First-principles data

With DFT (r2SCAN), we obtain for the (110) facet of Ca-Ni compound Ca2Ni3 (Cmce) (top layer a half layer of Ni, then CaNi) a change in distance of the outermost Ni atoms from the slab midplane on relaxation of -0.36 Å.
With DFT (r2SCAN), we obtain for the (011) facet of barium aluminum germanide (Ba3Al2Ge2) (Immm) (top layer a half layer of Ba, then Ba and Ge) a change in distance of the outermost Ba atoms from the slab midplane on relaxation of -0.20 Å.
Calculations on the O5 S1 Zn2 (001) surface (C2/m) (top layer O, then S) with DFT (r2SCAN) yield a change in distance of the outermost O atoms from the slab midplane on relaxation of -0.05 Å.
Calculations on the (110) facet of zinc scandium selenide (ZnSc2Se4) (Fd-3m) (top layer a half layer of ScSe2, then ZnScSe2) with DFT (r2SCAN) yield a change in distance of the outermost Sc atoms from the slab midplane on relaxation of -0.36 Å.